Calculated properties

With DFT-r2SCAN, we obtain for SrPdZn (Pnma) a Sr phonon band center of 111 cm^-1, a Pd phonon band center of 87 cm^-1 and a Zn phonon band center of 119 cm^-1.

With DFT-HSE06, we obtain for Cs3PdCl5 (P4/mbm) a calculated direct band gap of 3.51 eV and a calculated Eg^SOC of 3.41 eV.

Calculations on TiAuIn2 (P4/mmm) with HISS yield a density of states within about 0.4 eV of the Fermi energy of 0.449 states/eV per atom.

With DFT-HSE06, we obtain for β-TcCl3 a maximum absolute local magnetic moment on Tc (atomic-sphere integration) of 0.84 μ_B.

Calculations on CuCo4GaSe8 (F-43m) with DFT-r2SCAN (remark: without LO-TO splitting) yield a highest-frequency Γ mode without LO–TO splitting of 306 cm^-1.

With DFT-r2SCAN, we obtain for L12 Pd3Sn (Pm-3m) (+0.75% biaxial strain in the (111) plane) a lowest Γ-point phonon frequency excluding acoustic modes (imaginary reported as negative) of 100.4 cm^-1.

With r2SCAN + spin-orbit coupling, we obtain for C14H9BrN4O (C2/m) a valence-band spin splitting of 0.00 meV, a k-linear spin-splitting coefficient of the valence band of 0.00 eV Å, a conduction-band spin splitting of 0.00 meV and a conduction-band spin-splitting constant α of 0.00 eV Å.

With DFT-r2SCAN, we obtain for Y8IrIn2 (C2/m) a calculated E_gap of 0.00 eV.

Calculations on a neutral N-on-Si antisite in Ti2SiN (P63/mmc) (32-atom cell) with HISS yield a density of states within about 0.4 eV of the Fermi energy of 0.312 states/eV per atom.

With r2SCAN+rVV10, we obtain for Y3NTe3 (P2_1/c) a formation energy per atom of -1.79 eV atom⁻¹.

With vdW-DF2, we obtain for Ti3TaAl2C2 (P-3m1) a volume of 14.7 Å3/atom.

With r2SCAN+rVV10, we obtain for Ta3SiBi2 (C2/m) a formation energy per atom of -0.10 eV atom⁻¹.

With DFT-r2SCAN, we obtain for Zn2GaO2N (Cmc2_1) a largest electro-optic tensor element rij of 1.18 pm/V, a largest EO figure of merit n³r of 12.2 pm/V and a highest n³r normalized by the relative permittivity in the field direction of 1.15 pm/V.

With r2SCAN with HSE06 band edges, we obtain for Mg_i in Mg2TiO4 (P4_122) (remark: further charges may be stable) a number of unpaired spins in charge state +2 of 0.00 and a number of unpaired spins in charge state +1 of 1.

With r2SCAN+rVV10 with HSE06 band edges, we obtain for V_H in C19H20O (Cmc2_1) (site 8b at 0.09 0.03 0.13) a (+/0) CTL above the VBM of 1.07 eV, a (+/0) CTL below the CBM of 3.31 eV, a (0/-) CTL above the VBM of 3.64 eV and a (0/-) CTL below the CBM of 0.74 eV.

With DFT-r2SCAN, we obtain for Ca5NpN5 (C2/m) a spacing between the uppermost valence band and the next one of like spin of 0.37 eV.